Q: What does r2SCAN+rVV10 with HSE06 band edges give for La on Ca's site in SrCa3Te4 [Cmmm] (site 4f at 0.25 0.25 0.5, in the growth that favours it most)?
A: The formation energy (charge +1, Fermi level at VBM) is -1.64 eV.

Q: What does PBEsol+SOC give for CoTeMoO6 [P2_12_12] (remark: not the ground state)?
A: The net spin moment is 0.33 μB per atom.

Q: What does r²SCAN give for ZrPtSn [F-43m] (at 600 K)?
A: The κ_lat is 7.9 W m-1 K-1, the κ_lat without phonon-isotope scattering is 8.1 W m-1 K-1, the lattice thermal conductivity of a polycrystal with 100 nm grains is 5.5 W m-1 K-1, the lattice thermal diffusivity αL is 4.2 mm²/s, the isochoric volumetric heat capacity is 1.89 MJ/(m³ K) and the anharmonic phonon line width in % of frequency (heat-capacity-weighted average) is 0.80.

Task: estimate the r²SCAN result for La6SnO12 [P-1].
Answer: ratio of bulk to shear moduli (K/G) 2.52, speed of longitudinal sound waves 5.64 km s⁻¹, shear-wave speed cs 2.88 km s⁻¹, Debye sound velocity vD 3.22 km s⁻¹, ΘD 378 K and minimum lattice contribution to the thermal conductivity 0.99 W m-1 K-1

Q: What does r²SCAN give for LaRh2B2 [I4/mmm]?
A: The average interband ε₂ between 800 and 2500 nm is 16.

Task: estimate the LDA result for Hf4Pt3Pd [Pm].
Answer: near-Fermi-level density of states (DOS, window half-width ≈ 0.2 eV) 0.460 states/eV per atom

Q: What does r2SCAN+rVV10 give for AuInS2 [Ibam]?
A: The bulk modulus B0 is 30 GPa.

Task: estimate the r2SCAN shifted to the HSE06 gap result for RbIn3Cr2O8(OH)6 [R-3m].
Answer: threshold energy for direct absorption of 1 per micrometer 4.12 eV, computed onset–gap separation (E_onset − E_gap) 0.03 eV, threshold energy for direct absorption of 10 per micrometer 4.38 eV, linear absorption coefficient (direct transitions, 589 nm) 0.00 per μm and η_max of an ideal 0.5 μm thick solar cell (direct transitions only) 0.0 %

Q: What does PBEsol+DMFT give for a (0001) film of Rh2Co (film thickness ~13 Å, {111}-oriented with respect to the parent cubic axes, Ir in place of the outermost Rh)?
A: The maximum long-time d-shell magnetic moment in the paramagnetic phase is 0.884 μ_B, the max. d-shell μ_inst is 1.674 μ_B and the mass enhancement m*/m is 1.815.

Task: estimate the r²SCAN result for Mn2GeSe4 olivine.
Answer: E_f -0.67 eV/atom

Task: estimate the r2SCAN+rVV10 with HSE06 band edges result for the Pd(111)/Sb2Te3 monolayer junction (remark: this method failed a lab check: a barrier's change between two contacts, against spectra).
Answer: n-type barrier height 0.0133 eV and p-type barrier height 0.721 eV

Task: estimate the r²SCAN result for In3GaN4 [Cm].
Answer: αa (300 K) 3.9 ppm/K, axial thermal expansivity (1/b)(db/dT) at 300 K 4.8 ppm/K and lattice thermal expansion coefficient (1/c)(dc/dT) at 300 K 4.3 ppm/K

Task: estimate the r2SCAN + spin-orbit coupling result for GaAlAsP [R3m].
Answer: undoped conductivity σ along lattice vector a divided by scattering time τ at 900 K 0.00048 ×10¹⁸ per Ω m s and intrinsic c-axis conductivity per unit relaxation time (σc/τ) at T = 900 K 0.00049 ×10¹⁸ per Ω m s

Task: estimate the r²SCAN result for B8N2AsP3Sb2 [C2].
Answer: me* 0.30 mₑ

Q: What does r2SCAN with HSE06 band edges give for P vacancy in Ca4AsPO [I4mm] (in the growth that favours it most) (remark: further charges may be stable)?
A: The formation energy (charge +3, Fermi level at VBM) is -2.21 eV, the formation energy (charge +2, Fermi level at VBM) is -1.96 eV, the formation energy (charge +1, Fermi level at VBM) is -0.94 eV and the formation energy (charge 0, Fermi level at VBM) is 1.08 eV.

Q: What does vdW-DF3-opt2 give for the (0001) surface of Pb2Bi2Te5 [P-3m1]?
A: The WF is 5.61 eV.